DFT results

r²SCAN gives rhombohedral RhRu2Y4 (R-3m, no. 166) an interband ε2 (0.5 eV) of 45, an interband ε2 (0.75 eV) of 58, an interband ε2 (1 eV) of 42, an interband ε2 (1.25 eV) of 33, an interband ε2 (1.5 eV) of 26 and an interband ε2 (2 eV) of 15.